We ran DFT-PBEsol on Rb$_{4}$KNaAs$_{2}$ in P$\bar{6}$m2, no. 187 and found that its energy of formation is -0.30 eV/atom.
When Rb2MnSe2S in P-1 is calculated with r²SCAN+rVV10, the energy of formation is -1.05 eV/atom.